Calculated properties

compound	symmetry	case	theory	remark	energy of formation [eV per atom]	experiment
trigonal TaMoTiC₃	P3m1	-	MACE-MPA-0 (machine-learned potential)	-	-0.52	-
AlSbSiS	P3m1	-	r2SCAN+D3(BJ)	-	-0.41	-
monoclinic BaSCNCl	P2₁/m	-	r²SCAN	-	-1.31	-
rock salt GeSe	Fm3̄m	-	SG4	-	-0.26	GeSe (Pnma): formation enthalpy -50.3 kJ/mol (298.15 K, fluorine combustion calorimetry)
triclinic V₂CaO₄	P1	-	r2SCAN+U	-	-2.73	-
GdZn3O4	P3	-	r²SCAN	-	-2.10	-
trigonal Mg₅CaAs₄	P3̄m1	-	PBEsol	-	-0.77	-
orthorhombic Zn₈Ni₂Co	Immm	-	r²SCAN	-	-0.11	-
tetragonal ordered MgTe₀.₀₆₂₅Se₀.₅S₀.₄₃₇₅	I4̄2m	-	r2SCANh	-	-1.54	-
triclinic Tl₂SiSe₃	P1̄	-	r2SCAN+rVV10	-	-0.55	-
orthorhombic Ta₈LaC₈	Cmmm	-	r²SCAN	-	-0.52	-
orthorhombic In₂PdY	Cmcm	-	r²SCAN	-	-0.76	-
orthorhombic Sn₂In₂S₅	Pmmn	-	r2SCAN+rVV10	-	-0.59	-
tetragonal PtHfO₄	I4₁md	-	MS-PBEl	doubtful: it includes the strain energy of another functional's geometry	-1.88	-
monoclinic GaLiBr₃	P2₁/m	-	r2SCAN+rVV10	-	-1.23	-
triclinic WVTi₃	P1̄	-	r²SCAN	-	0.03	-
trigonal Hg₃Mn₅S₈	P3m1	-	r²SCAN	not the ground state	-0.75	-
In8PbSn2	I4/mmm	-	r²SCAN	-	0.04	-
CsSrP	R-3m	-	r²SCAN	-	-0.58	-
rhombohedral Pd₂Rh₇La₃	R3̄m	-	r²SCAN	-	-0.60	-
trigonal In₄NiC₂	P3̄	no spin	r²SCAN	-	-0.05	-
Ti2MnFe	Fm-3m	-	r²SCAN	-	-0.15	-
rhombohedral PdSrCl₆	R3̄	-	PET-MAD-S 1.6+D3(BJ) (machine-learned potential)	-	-1.42	-
trigonal ordered GaTe₀.₂₅Se₀.₂₅S₀.₅	P3m1	1 + 1 superlattice	r2SCAN+D3(BJ)	-	-0.63	-